Crystal  Space group  Case  Theory  Result
Zn(OH)2  P212121  (111) surface  r2SCAN+rVV10  surface energy σ 0.77 J/m^2
monoclinic InTiI₄  No. 12  -  HSE06  max abs(m) in Ti atomic spheres 0.96 μB
trigonal PbBi₂O₆  No. 162  -  PBEsol  bulk modulus 84 GPa
tetragonal NiCoMnF₆  No. 102  for T = 300 K  r2SCAN+U  phonon thermal conductivity (κph) 7.7 W m-1 K-1; κ_lat without phonon-isotope scattering 7.8 W m-1 K-1; lattice contribution to the thermal conductivity with 100 nm grains 5.9 W m-1 K-1; phononic thermal diffusivity 2.6 mm²/s; isochoric volumetric heat capacity 2.97 MJ/(m³ K); anharmonic phonon linewidth as a percentage of phonon frequency (weighted by heat capacity) 2.3
Mg6Rh2Pt  P-3m1  -  PBEsol+DMFT  largest lasting magnetic moment of any d shell in the paramagnetic regime 0.000 μB; maximum instantaneous local moment of a d shell 0.940 μB; effective mass enhancement 1.035
cubic Ca₃Ir₄Ge₄  No. 217  -  r2SCAN  calculated density 8.99 g cm⁻³; signed distance to the hull of all other phases (positive above) -1 meV atom⁻¹; cohesive energy per atom 5.32 eV atom⁻¹; N(EF) 0.59 per eV per atom
rhombohedral GeAs₃  No. 166  -  r2SCAN+rVV10  ρλ along the worst axis 23.1 ×10⁻¹⁶ Ω m²
Ga4V2O9  P-3c1  -  r2SCAN+U  calculated smallest direct gap 1.03 eV; calculated band gap including spin-orbit coupling 1.03 eV
LaPdZn  Pnma  -  r2SCAN  lattice constant a 7.192 angstrom; b-axis lattice constant 4.427 angstrom; length of lattice vector c 8.115 angstrom; calculated density 7.987 g cm⁻³; average nearest-neighbor distance 2.784 angstrom; shortest Zn–neighbor distance in the first coordination shell 2.692 angstrom
tetragonal TaMnRu₂  No. 123  -  r2SCAN with spin–orbit coupling  Ru orbital moment for magnetization along [110] 0.000 μB; Ru orbital moment for magnetization along [1 1̄ 0] -0.006 μB
trigonal NaCaInF₆  No. 143  -  SevenNet-0 (machine-learned potential)  minimum optical phonon frequency ω_min at the Γ point (imaginary modes negative) 60.40 cm⁻¹
tetragonal Ti₄RuZn₃  No. 123  -  r2SCAN  principal component of the electric field gradient at the ruthenium site -0.95 ×10²¹ V/m²; EFG asymmetry parameter η at the Ru site 0.00; Ru quadrupolar coupling magnitude 10.6 MHz; highest zero-field quadrupole resonance frequency of the Ru nuclei 3.17 MHz
C4H14Br2N2O  C2/c  -  r2SCAN+rVV10 shifted to the HSE06 gap  zero-frequency electronic refractive index 1.68; electronic dielectric constant 2.81; refractive index n (λ = 589 nm) 1.70; Δn (long-wavelength limit) 0.047; birefringence at a wavelength of 589 nm 0.050; Abbe number 46
AlB2-type ThAl₂  -  -  r2SCAN  interband ε2 at 0.5 eV 61; interband ε2 at 0.75 eV 43; interband ε2 at 1 eV 40; interband ε2 at 1.25 eV 37; interband ε2 at 1.5 eV 36; interband ε2 at 2 eV 23
tetragonal NaBaZr₂F₁₁  No. 88  -  r2SCAN shifted to the HSE06 gap  ordinary-ray index of refraction at a wavelength of 589 nm 1.55; nc(589 nm) 1.57
tetragonal TiMo₄Ge₃  No. 139  -  r2SCAN  bulk modulus 186 GPa